formula & space group & case & functional & Sommerfeld parameter γ [mJ/(mol K²)] \\
\hline
NiAl2B2 & P4/mbm & - & PBEsol+DMFT & 3.560 \\
PdPtH6 & R-3 & -0.8% biaxial strain in the (10-10) plane & PBEsol+DMFT & 2.424 \\
BaFe₂PAs & I4mm, tetragonal & -1.5% uniaxial deformation along [100] & PBEsol+DMFT & 9.660 \\
VNiIrPt & Pmmm, orthorhombic & - & PBEsol+DMFT & 14.472 \\